{"compound": "Li4Ga4Se7Te", "space_group": "P3m1, #156", "method": "rev-vdW-DF2", "volume of the conventional unit cell (16 atoms) [Å³]": 362.8}
{"compound": "HfAuCuZn", "space_group": "F-43m", "method": "rMS-RPBEl", "cell volume V (Z = 4) [Å³]": 255.2}
{"compound": "tetragonal CsAuCl3 perovskite", "method": "r2SCAN+rVV10", "volume of the unit cell [Å³]": 582.0, "number of atoms in the cell": 20, "volume per atom [Å³]": 29.10}
{"compound": "B2Al5As4P3", "space_group": "R3m", "method": "DFT-r2SCAN", "unit cell volume (hexagonal axes) [Å³]": 811.5, "number of atoms in the cell": 42, "volume per atom [Å³]": 19.32}
{"compound": "MgSiF6", "space_group": "P312, #149", "method": "DFT-r2SCAN", "cell volume V [Å³]": 429.6, "number of formula units Z": 5}
{"compound": "CdB2I8", "space_group": "P-3m1, #164", "method": "PBE+D3(BJ)", "cell volume V [Å³]": 444.7, "number of formula units Z": 1}
{"compound": "Co2AgAl3", "space_group": "P4/mmm, #123", "method": "AM05", "unit-cell volume (Z = 1) [Å³]": 76.73}
{"compound": "Y2Au", "space_group": "Pnma, #62", "method": "DFT-r2SCAN", "unit-cell volume (12 atoms) [Å³]": 317.3}
{"compound": "Ti6C2O", "space_group": "P42/mnm, #136", "method": "r2SCAN+rVV10", "volume of the conventional unit cell (18 atoms) [Å³]": 228.4, "volume per atom [Å³]": 12.69}
{"compound": "HfZrAu2Al2", "space_group": "Amm2, #38", "method": "HSEsol", "volume of the conventional unit cell [Å³]": 216.7, "number of formula units Z": 2}
{"compound": "Ga3Sc2In2N7", "space_group": "I4/mmm, #139", "method": "DFT-PBEsol", "unit-cell volume (28 atoms) [Å³]": 307.3, "volume per atom [Å³]": 10.98}
{"compound": "Hf2RuNi", "space_group": "P4/mmm, #123", "method": "PET-OMAD-S (machine-learned potential)", "unit cell volume [Å³]": 64.45, "number of formula units Z": 1, "volume per atom [Å³]": 16.11}